Calculated properties

Formula	Symmetry	Theory	Remark	Total spin moment [μB per formula unit]
Cs4RhO4	C2/m	TASK	another spin order may be lower	3.00